Formula, Symmetry, Case, Theory, Remark, Result
α-SnO, No. 129, -1% uniaxial strain along [110], optB88-vdW, -, softest optical mode frequency at q = 0 (negative if unstable) 109.3 cm-1
rhombohedral La2ZnNiO6, No. 148, -, DFT (r2SCAN), without LO-TO splitting, highest phonon wavenumber at q = 0 (without LO–TO splitting) 659 cm-1
I-42d CuAlTe2(110) on R-3m GeSb2Te4(0001), -, -, r²SCAN+rVV10 with HSE06 band edges, -, hole barrier from CuAlTe2 into GeSb2Te4 -0.242 eV; electron barrier from GeSb2Te4 into CuAlTe2 1.64 eV
tetragonal YPd9In2, No. 123, -, DFT (r2SCAN), -, interband part of Im ε(ω) at a photon energy of 0.5 eV 57; interband part of Im ε(ω) at a photon energy of 0.75 eV 42; interband part of Im ε(ω) at a photon energy of 1 eV 35; interband part of Im ε(ω) at a photon energy of 1.25 eV 22; interband part of Im ε(ω) at a photon energy of 1.5 eV 25; interband part of Im ε(ω) at a photon energy of 2 eV 25